First-principles data

| Formula | Space group | Case | Method | Remark | Result |
|---|---|---|---|---|---|
| Cs2SnSeS2 | C2/m | - | r2SCAN+rVV10 shifted to the HSE06 gap | - | direct absorption edge (α = 1 μm⁻¹) 3.31 eV; calculated offset of the absorption onset above the band gap 0.21 eV; direct absorption edge (α = 10 μm⁻¹) 3.73 eV; absorption coefficient at 589 nm from direct transitions 0.00 per μm; theoretical maximum power conversion efficiency of a 0.5 μm thick solar cell from direct absorption 2.0 % |
| SrTaO2N | Cc | - | r2SCAN | - | highest thickness-shear piezoelectric coupling K² 18.8 %; max. e31,f (clamped film) 4.95 C m⁻²; maximum piezoelectric energy-harvesting figure of merit (FOM) 24.2 GPa |
| KRbCu2ZrTe4 | P2 | - | SevenNet-l3i5 (machine-learned potential) | - | isotropic shear modulus μ (Hill approximation) 8.64 GPa; Hill Young's modulus EH 22.77 GPa; ν_VRH 0.319; longitudinal wave velocity of the polycrystalline aggregate 2.591 km s⁻¹; speed of sound (shear waves, polycrystal) 1.337 km s⁻¹; Debye temperature derived from elastic moduli 139.6 K |
| Y3Ru2Au | P4/mmm | - | PET-OMat-S (machine-learned potential) | without LO-TO splitting | maximum zone-center phonon frequency (no LO-TO splitting) 199 cm^-1 |
| layered perovskite La2Ti2O7 | P2_1 | N_{O} defect, site 2a at 0.27 0.66 0.59 | HSE06 | - | (+2/+3) charge transition level above the VBM 1.50 eV; (+2/+3) charge transition level below the CBM 3.07 eV |
| Mg3Zn3S2Te3Se | Cm | -2% uniaxial strain along [010] | PBEsol | - | lowest q = 0 optical phonon frequency ν_opt (minus sign if imaginary) 31.42 cm^-1; mean clamped-ion dielectric constant 6.421; static refractive index n(0) averaged over directions 2.534 |
| HfTaSi | P4/nmm | - | optB88-vdW | - | density of electronic states g(E) within roughly 0.2 eV on either side of the Fermi level 0.415 states/eV per atom |
| VNiGa2 | P4/mmm | - | r2SCAN | - | interband part of Im ε(ω) at a photon energy of 3 eV 14; interband part of Im ε(ω) at a photon energy of 5 eV 13 |